Computed values

[HSE06 hybrid DFT] olivine-type CaYGaO4 in Pnma: unit cell volume = 405.7 Å³, number of formula units Z = 4
[PET-OMat-S (machine-learned potential)] VCr3Te6 in R-3: unit cell volume (hexagonal axes, Z = 3) = 745.3 Å³